Simulation summary

| Crystal | Symmetry | Theory | Remark | Result |
|---|---|---|---|---|
| B2CO | Amm2 | DFT (r2SCAN) | - | total magnetic moment 0.00 μB per formula unit |
| TlAuS₂ | I4̄2d | r2SCAN+rVV10 | - | total magnetic moment 0.00 μB per formula unit |
| InAlAs₂ | R3m | DFT (r2SCAN) | - | total spin moment 0.00 μB/formula unit |
| Na₂MoCl₂F₄ | C2/m | hybrid DFT (HSE06) | another spin order may be lower | magnetic moment 2.00 μB/formula unit |